Simulation summary

TiZrMn2O6 in R3, #146 was studied in LDA, where its cell volume (hexagonal axes, 30 atoms) equals 323.7 Å³.